Simulation summary

Calculations on Cs2Ti3O7 (P-421m) (gap: G0W0) with G0W0@r2SCAN yield a calculated G0W0 direct quasiparticle gap of 6.61 eV. Calculations on the magnesium scandium tantalum oxide Mg2ScTaO6 (R3, rhombohedral) (gap: G0W0) with G0W0@r2SCAN yield a calculated G0W0 direct quasiparticle gap of 7.12 eV.